Simulation summary

r²SCAN with HSE06 band edges run on SmOF in R-3m, O vacancy (remark: further charges may be stable) finished: no-phonon line energy for hole trapping by the defect in charge state +1 = 3.77 eV, average phonon energy ⟨ħω⟩ for hole trapping at a defect of charge +1 = 38 meV
r²SCAN+rVV10 with HSE06 band edges run on C16H12N2O8 in P-1, no. 2, point defect Cl_O, site 2i at 0.31 0.17 0.72 finished: 0–0 transition energy for electron capture starting from charge state +1 = 2.22 eV, reorganisation energy λ for electron capture by a centre of charge +1 = 0.25 eV, avg. phonon energy (e⁻ capture at q = +1) = 113 meV, classical nonradiative multiphonon (NMP) barrier for electron capture in charge state +1 = 3.81 eV, photoluminescence peak energy for radiative recombination of a conduction-band electron with the defect in charge state +1 = 1.96 eV, photoluminescence linewidth at 300 K for recombination of a conduction-band electron with the defect in charge state +1 = 0.40 eV
r²SCAN with HSE06 band edges run on YOF in Pnma, interstitial O finished: 0–0 transition energy for electron capture starting from charge state 0 = 4.49 eV, reorganisation energy λ for electron capture by a centre of charge 0 = 4.48 eV
r²SCAN with HSE06 band edges run on lithium hexafluoroantimonate(V) in R-3, no. 148, point defect Mo_Sb finished: no-phonon line energy for hole trapping by the defect in charge state 0 = 4.38 eV, Franck–Condon relaxation energy on hole trapping by the 0 charge state = 1.37 eV, average phonon energy ⟨ħω⟩ for hole trapping at a defect of charge 0 = 73 meV, lower limit on the Huang–Rhys factor for hole capture by a center of charge 0 = 18.7, PL band maximum ħω_max for radiative capture of a VBM hole in charge state 0 = 3.02 eV
r²SCAN with HSE06 band edges run on Mg3Al14O24 in Cm, no. 8, point defect V_Al, site 4b at 0.0 0.25 0.38 finished: 0–0 transition energy for electron capture starting from charge state -2 = 3.32 eV, reorganisation energy λ for electron capture by a centre of charge -2 = 1.31 eV, avg. phonon energy (e⁻ capture at q = -2) = 74 meV, lower limit on the Huang–Rhys factor for electron capture by a center of charge -2 = 17.6, classical nonradiative multiphonon (NMP) barrier for electron capture in charge state -2 = 0.77 eV, photoluminescence peak energy for radiative recombination of a conduction-band electron with the defect in charge state -2 = 2.01 eV
DD-RSH-CAM run on ordered Mg0.5Zn0.5Se in P-4m2, no. 115, point defect Zn_Se (remark: further charges may be stable) finished: no-phonon line energy for hole trapping by the defect in charge state +1 = 2.20 eV, Franck–Condon relaxation energy on hole trapping by the +1 charge state = 0.78 eV, PL band maximum ħω_max for radiative capture of a VBM hole in charge state +1 = 1.42 eV, luminescence band width at 300 K for capture of a hole by the defect with charge +1 = 0.49 eV
r²SCAN with HSE06 band edges run on SrSc2F8 in C2/m, Zr on Sc's site (remark: further charges may be stable) finished: no-phonon line energy for hole trapping by the defect in charge state 0 = 6.86 eV, Franck–Condon relaxation energy on hole trapping by the 0 charge state = 1.33 eV, average phonon energy ⟨ħω⟩ for hole trapping at a defect of charge 0 = 60 meV, lower limit on the Huang–Rhys factor for hole capture by a center of charge 0 = 22.2, classical hole capture barrier from the configuration coordinate diagram (initial charge 0) = 5.77 eV, PL band maximum ħω_max for radiative capture of a VBM hole in charge state 0 = 5.53 eV
r²SCAN+rVV10 with HSE06 band edges run on Ca3AsCl3 in Pm-3m, O on Cl's site (remark: further charges may be stable) finished: 0–0 transition energy for electron capture starting from charge state 0 = 2.17 eV, reorganisation energy λ for electron capture by a centre of charge 0 = 0.60 eV, avg. phonon energy (e⁻ capture at q = 0) = 31 meV, lower limit on the Huang–Rhys factor for electron capture by a center of charge 0 = 19.4, classical nonradiative multiphonon (NMP) barrier for electron capture in charge state 0 = 1.03 eV, photoluminescence peak energy for radiative recombination of a conduction-band electron with the defect in charge state 0 = 1.57 eV
r²SCAN with HSE06 band edges run on CuMg2AlSe4 in I-42m, Cu on Mg's site (remark: further charges may be stable) finished: 0–0 transition energy for electron capture starting from charge state 0 = 1.56 eV, reorganisation energy λ for electron capture by a centre of charge 0 = 0.13 eV, photoluminescence peak energy for radiative recombination of a conduction-band electron with the defect in charge state 0 = 1.43 eV, photoluminescence linewidth at 300 K for recombination of a conduction-band electron with the defect in charge state 0 = 0.19 eV
r²SCAN+rVV10 with HSE06 band edges run on 3R-MoSeS in R3m, F on S's site finished: no-phonon line energy for hole trapping by the defect in charge state 0 = 0.78 eV, Franck–Condon relaxation energy on hole trapping by the 0 charge state = 0.35 eV, average phonon energy ⟨ħω⟩ for hole trapping at a defect of charge 0 = 22 meV, lower limit on the Huang–Rhys factor for hole capture by a center of charge 0 = 16.0, classical hole capture barrier from the configuration coordinate diagram (initial charge 0) = 0.14 eV, PL band maximum ħω_max for radiative capture of a VBM hole in charge state 0 = 0.44 eV
r²SCAN with HSE06 band edges run on Zn3WN4 in Pmn21, no. 31, point defect W_i finished: no-phonon line energy for hole trapping by the defect in charge state +1 = 2.14 eV, Franck–Condon relaxation energy on hole trapping by the +1 charge state = 0.39 eV, average phonon energy ⟨ħω⟩ for hole trapping at a defect of charge +1 = 61 meV, lower limit on the Huang–Rhys factor for hole capture by a center of charge +1 = 6.4, classical hole capture barrier from the configuration coordinate diagram (initial charge +1) = 1.99 eV, PL band maximum ħω_max for radiative capture of a VBM hole in charge state +1 = 1.76 eV
r²SCAN with HSE06 band edges run on magnesium disulfate in P-1, no. 2, point defect V_O, site 2i at 0.22 0.52 0.86 (remark: From another starting structure this defect rearranged the whole cell, so a lower form exists, its energies are upper limits, and its levels may be wrong) finished: no-phonon line energy for hole trapping by the defect in charge state -1 = 5.03 eV, Franck–Condon relaxation energy on hole trapping by the -1 charge state = 1.84 eV, average phonon energy ⟨ħω⟩ for hole trapping at a defect of charge -1 = 59 meV, lower limit on the Huang–Rhys factor for hole capture by a center of charge -1 = 31.4, classical hole capture barrier from the configuration coordinate diagram (initial charge -1) = 1.38 eV, PL band maximum ħω_max for radiative capture of a VBM hole in charge state -1 = 3.19 eV
DD-RSH-CAM run on cubic cadmium(II) sulfide in F-43m, no. 216, point defect W_i (remark: further charges may be stable) finished: 0–0 transition energy for electron capture starting from charge state +4 = 1.52 eV, reorganisation energy λ for electron capture by a centre of charge +4 = 0.40 eV, avg. phonon energy (e⁻ capture at q = +4) = 28 meV, lower limit on the Huang–Rhys factor for electron capture by a center of charge +4 = 14.1, classical nonradiative multiphonon (NMP) barrier for electron capture in charge state +4 = 0.80 eV, photoluminescence peak energy for radiative recombination of a conduction-band electron with the defect in charge state +4 = 1.12 eV
r²SCAN with HSE06 band edges run on Bi12SnO20 in I23, N on O's site, site 8c at 0.39 0.39 0.39 (remark: further charges may be stable) finished: 0–0 transition energy for electron capture starting from charge state 0 = 2.36 eV, reorganisation energy λ for electron capture by a centre of charge 0 = 0.76 eV, avg. phonon energy (e⁻ capture at q = 0) = 44 meV, lower limit on the Huang–Rhys factor for electron capture by a center of charge 0 = 17.4, classical nonradiative multiphonon (NMP) barrier for electron capture in charge state 0 = 0.85 eV, photoluminescence peak energy for radiative recombination of a conduction-band electron with the defect in charge state 0 = 1.61 eV
r²SCAN with HSE06 band edges run on YAG (yttrium aluminum garnet) in Ia-3d, no. 230, point defect Mo_Al, site 16a at 0 0 0 (remark: further charges may be stable) finished: 0–0 transition energy for electron capture starting from charge state +2 = 3.57 eV, reorganisation energy λ for electron capture by a centre of charge +2 = 0.99 eV, avg. phonon energy (e⁻ capture at q = +2) = 87 meV, lower limit on the Huang–Rhys factor for electron capture by a center of charge +2 = 11.4, classical nonradiative multiphonon (NMP) barrier for electron capture in charge state +2 = 1.69 eV, photoluminescence peak energy for radiative recombination of a conduction-band electron with the defect in charge state +2 = 2.58 eV
r²SCAN with HSE06 band edges run on CuBS2 in I-42d, S vacancy (remark: further charges may be stable) finished: no-phonon line energy for hole trapping by the defect in charge state -1 = 1.56 eV, Franck–Condon relaxation energy on hole trapping by the -1 charge state = 0.17 eV, average phonon energy ⟨ħω⟩ for hole trapping at a defect of charge -1 = 49 meV, classical hole capture barrier from the configuration coordinate diagram (initial charge -1) = 2.83 eV, PL band maximum ħω_max for radiative capture of a VBM hole in charge state -1 = 1.39 eV, luminescence band width at 300 K for capture of a hole by the defect with charge -1 = 0.25 eV
HSE06 run on calcium difluoride in Fm-3m, no. 225, point defect F_i finished: 0–0 transition energy for electron capture starting from charge state 0 = 7.52 eV, reorganisation energy λ for electron capture by a centre of charge 0 = 2.30 eV, avg. phonon energy (e⁻ capture at q = 0) = 45 meV, lower limit on the Huang–Rhys factor for electron capture by a center of charge 0 = 50.7, classical nonradiative multiphonon (NMP) barrier for electron capture in charge state 0 = 2.95 eV, photoluminescence peak energy for radiative recombination of a conduction-band electron with the defect in charge state 0 = 5.21 eV
r²SCAN with HSE06 band edges run on KSi2P3 in C2/c, no. 15, point defect P_i finished: no-phonon line energy for hole trapping by the defect in charge state 0 = 1.48 eV, Franck–Condon relaxation energy on hole trapping by the 0 charge state = 1.08 eV
r²SCAN with HSE06 band edges run on bixbyite dysprosium(III) oxide, point defect Mg_Dy, site 8a at 0 0 0 (remark: further charges may be stable) finished: 0–0 transition energy for electron capture starting from charge state 0 = 4.33 eV, reorganisation energy λ for electron capture by a centre of charge 0 = 1.20 eV, avg. phonon energy (e⁻ capture at q = 0) = 51 meV, lower limit on the Huang–Rhys factor for electron capture by a center of charge 0 = 23.7, classical nonradiative multiphonon (NMP) barrier for electron capture in charge state 0 = 2.03 eV, photoluminescence peak energy for radiative recombination of a conduction-band electron with the defect in charge state 0 = 3.13 eV
r²SCAN with HSE06 band edges run on melilite-type Ba2ZnGe2O7, point defect N_O, site 2c at 0 0.5 0.84 finished: 0–0 transition energy for electron capture starting from charge state 0 = 2.84 eV, avg. phonon energy (e⁻ capture at q = 0) = 56 meV, photoluminescence peak energy for radiative recombination of a conduction-band electron with the defect in charge state 0 = 1.75 eV
r²SCAN+rVV10 with HSE06 band edges run on ordered In0.75Al0.25As in P-43m, no. 215, point defect Cr_In finished: 0–0 transition energy for electron capture starting from charge state +1 = 0.73 eV, reorganisation energy λ for electron capture by a centre of charge +1 = 0.20 eV, avg. phonon energy (e⁻ capture at q = +1) = 23 meV, lower limit on the Huang–Rhys factor for electron capture by a center of charge +1 = 8.8, classical nonradiative multiphonon (NMP) barrier for electron capture in charge state +1 = 0.34 eV, photoluminescence peak energy for radiative recombination of a conduction-band electron with the defect in charge state +1 = 0.52 eV
r²SCAN with HSE06 band edges run on sarabauite CaSb10O10S6, point defect V_S, site 8f at 0.2 0.48 0.97 (remark: further charges may be stable; The perfect crystal gains by a distortion that a defect or a carrier set off in another calculation, so it is probably unstable at 0 K, and these numbers are for the undistorted form) finished: no-phonon line energy for hole trapping by the defect in charge state +1 = 1.50 eV
r²SCAN with HSE06 band edges run on LaOS in Cmce, no. 64, point defect C_O (remark: further charges may be stable) finished: no-phonon line energy for hole trapping by the defect in charge state -2 = 1.40 eV, Franck–Condon relaxation energy on hole trapping by the -2 charge state = 0.56 eV, average phonon energy ⟨ħω⟩ for hole trapping at a defect of charge -2 = 40 meV, lower limit on the Huang–Rhys factor for hole capture by a center of charge -2 = 13.9, classical hole capture barrier from the configuration coordinate diagram (initial charge -2) = 0.32 eV, PL band maximum ħω_max for radiative capture of a VBM hole in charge state -2 = 0.84 eV
r²SCAN with HSE06 band edges run on GaAl7O12 in R-3, Mn on Ga's site finished: 0–0 transition energy for electron capture starting from charge state +1 = 4.16 eV, reorganisation energy λ for electron capture by a centre of charge +1 = 1.40 eV, avg. phonon energy (e⁻ capture at q = +1) = 88 meV, lower limit on the Huang–Rhys factor for electron capture by a center of charge +1 = 15.8, classical nonradiative multiphonon (NMP) barrier for electron capture in charge state +1 = 1.37 eV, photoluminescence peak energy for radiative recombination of a conduction-band electron with the defect in charge state +1 = 2.77 eV
HSE06 run on 3C-carborundum, point defect F_C (remark: further charges may be stable) finished: 0–0 transition energy for electron capture starting from charge state +3 = 1.13 eV, reorganisation energy λ for electron capture by a centre of charge +3 = 0.16 eV, photoluminescence peak energy for radiative recombination of a conduction-band electron with the defect in charge state +3 = 0.97 eV, photoluminescence linewidth at 300 K for recombination of a conduction-band electron with the defect in charge state +3 = 0.21 eV
r²SCAN with HSE06 band edges run on huanzalaite (magnesium tungsten oxide), point defect Cl_O, site 4g at 0.28 0.39 0.06 (remark: further charges may be stable) finished: no-phonon line energy for hole trapping by the defect in charge state 0 = 3.74 eV, Franck–Condon relaxation energy on hole trapping by the 0 charge state = 0.83 eV, average phonon energy ⟨ħω⟩ for hole trapping at a defect of charge 0 = 84 meV, lower limit on the Huang–Rhys factor for hole capture by a center of charge 0 = 9.9, classical hole capture barrier from the configuration coordinate diagram (initial charge 0) = 2.55 eV, PL band maximum ħω_max for radiative capture of a VBM hole in charge state 0 = 2.91 eV
r²SCAN with HSE06 band edges run on Na2HfSi2O7 in P-1, no. 2, point defect Nb_Hf finished: no-phonon line energy for hole trapping by the defect in charge state 0 = 3.97 eV, Franck–Condon relaxation energy on hole trapping by the 0 charge state = 1.17 eV, average phonon energy ⟨ħω⟩ for hole trapping at a defect of charge 0 = 96 meV, lower limit on the Huang–Rhys factor for hole capture by a center of charge 0 = 12.2, PL band maximum ħω_max for radiative capture of a VBM hole in charge state 0 = 2.80 eV
r²SCAN+rVV10 with HSE06 band edges run on Cd3Te2Se in Cc, no. 9, point defect V_Te, site 4a at 0.38 0.25 0.64 (remark: further charges may be stable) finished: 0–0 transition energy for electron capture starting from charge state +1 = 1.10 eV, avg. phonon energy (e⁻ capture at q = +1) = 10 meV
r²SCAN+rVV10 with HSE06 band edges run on AgGa2AsSe2 in I-4m2, no. 119, point defect O_As finished: 0–0 transition energy for electron capture starting from charge state 0 = 0.63 eV, reorganisation energy λ for electron capture by a centre of charge 0 = 0.83 eV, avg. phonon energy (e⁻ capture at q = 0) = 7 meV, lower limit on the Huang–Rhys factor for electron capture by a center of charge 0 = 119.2, classical nonradiative multiphonon (NMP) barrier for electron capture in charge state 0 = 0.01 eV
r²SCAN with HSE06 band edges run on Na5Nd4Si4O16F in I-4, Na vacancy, site 2a at 0 0 0 (remark: further charges may be stable) finished: 0–0 transition energy for electron capture starting from charge state 0 = 5.02 eV, reorganisation energy λ for electron capture by a centre of charge 0 = 1.36 eV, avg. phonon energy (e⁻ capture at q = 0) = 63 meV, lower limit on the Huang–Rhys factor for electron capture by a center of charge 0 = 21.4, classical nonradiative multiphonon (NMP) barrier for electron capture in charge state 0 = 2.48 eV, photoluminescence peak energy for radiative recombination of a conduction-band electron with the defect in charge state 0 = 3.67 eV
r²SCAN with HSE06 band edges run on BGO (BGO), point defect Ge_Bi finished: 0–0 transition energy for electron capture starting from charge state 0 = 2.79 eV, reorganisation energy λ for electron capture by a centre of charge 0 = 1.17 eV, avg. phonon energy (e⁻ capture at q = 0) = 62 meV, lower limit on the Huang–Rhys factor for electron capture by a center of charge 0 = 19.1, classical nonradiative multiphonon (NMP) barrier for electron capture in charge state 0 = 0.56 eV, photoluminescence peak energy for radiative recombination of a conduction-band electron with the defect in charge state 0 = 1.62 eV
r²SCAN+rVV10 with HSE06 band edges run on thulium oxide iodide in P4/nmm, no. 129, point defect Zr_Tm finished: no-phonon line energy for hole trapping by the defect in charge state 0 = 2.94 eV, Franck–Condon relaxation energy on hole trapping by the 0 charge state = 0.65 eV, average phonon energy ⟨ħω⟩ for hole trapping at a defect of charge 0 = 59 meV, PL band maximum ħω_max for radiative capture of a VBM hole in charge state 0 = 2.29 eV